Simulation summary

| compound | space group | case | theory | result |
|---|---|---|---|---|
| NbTa2Si | #40 | +1% biaxial strain in the (010) plane | DFT-HSE06 | average DOS within approximately ±0.2 eV of the Fermi level 0.755 states/eV per atom; E_strain 2.781 meV per atom; avg. in-plane stress (+ = tension) 2.908 GPa |
| NbZrHf2N4 | #187 | - | DFT-HSE06 | average DOS within approximately ±0.2 eV of the Fermi level 0.321 states/eV per atom |
| AlHf2C MAX phase | - | - | DFT-HSE06 | average DOS within approximately ±0.2 eV of the Fermi level 0.234 states/eV per atom; modulus of rigidity (Hill average) 117.6 GPa; VRH-averaged elastic modulus E 277.4 GPa; single-crystal elastic constant C11 317.0 GPa; single-crystal elastic constant C12 63.14 GPa; single-crystal elastic constant C13 65.80 GPa |
| Ir4RuRe | #10 | - | rev-vdW-DF2 | average DOS within approximately ±0.2 eV of the Fermi level 0.775 states/eV per atom |